{"formula": "tetragonal AlWTa₂", "sg": "#123", "xc": "GGA-PBEsol", "unit cell volume (Z = 1) [Å³]": 66.21}
{"formula": "monoclinic ordered Hf₀.₇₅Zr₀.₂₅S₂", "sg": "#12", "xc": "CHGNet 0.3.0+D3(BJ) (machine-learned potential)", "unit cell volume [Å³]": 530.3, "number of atoms in the cell": 24, "volume per atom [Å³]": 22.10}